trigonal In2Al4P3Sb3 [P3m1], lattice fixed to that of In2Ga4P3Sb3
functional: PBEsol
lowest ω_opt(Γ) (< 0 if imaginary): 31.85 cm^-1

monoclinic Co3Ag2Cu2 [C2/m]
functional: EAM (force field)
V/N: 13.4 Å³ per atom